Calculated properties

crystal, symmetry, theory, result
cubic perovskite LaScO₃, "Pm3̄m, No. 221", PBE, volume of the conventional unit cell 67.27 Å³; number of formula units Z 1; volume per atom 13.45 Å³
magnesium zinc phosphide (MgZnP), "C2/m, No. 12", HSE06, unit cell volume (12 atoms) 224.3 Å³; volume per atom 18.69 Å³
actinium zinc nitride (AcZn₃N₃), "P6₃/mmc, No. 194", HSE06, cell volume V 196.0 Å³; number of formula units Z 2; volume per atom 14.00 Å³
Al₅AsSbP₃, "Pm, No. 6", AM05, unit cell volume (20 atoms) 451.7 Å³